Simulation summary

| Compound | Space group | Case | Method | Remark | net magnetic moment μ [μB per atom] |
|---|---|---|---|---|---|
| monoclinic WMn2MgO6 | P2_1/c, #14 | - | r2SCAN+U | - | 0.00 |
| SmNi2Ge2 | I4/mmm | (100) surface, 4.1 Å film | r2SCAN | - | 1.16 |
| Ra2CaOsO6 | Fm-3m | - | r2SCAN | - | 0.00 |
| rhombohedral HfCdO3 | R-3, #148 | - | r2SCAN | - | 0.00 |
| tetragonal NbCrBa2S4O2 | I4/mmm, #139 | - | r2SCAN+SOC | not the ground state | 0.30 |
| rhombohedral Fe3VZr2 | R-3m, #166 | - | mTASK | doubtful | 0.62 |
| trigonal InZnMoF6 | P312, #149 | - | optB86b-vdW+U+SOC | - | 0.33 |
| ScTi3Sb4 | Fmmm | - | r2SCAN+rVV10 | - | 0.00 |
| triclinic Ta4WCrZr2C8 | P-1, #2 | +1.5% biaxial strain in the (001) plane | OFR2 | - | 0.13 |
| Nb3MnFe2 | P4/mmm | - | LDA | - | 0.29 |
| monoclinic VSnMnO6 | P2/c, #13 | - | r2SCAN+U+rVV10 | the magnetic order is undecided | 0.44 |
| tetragonal Nb2CoLaO7Br | P4/mmm, #123 | - | TASK | - | 0.25 |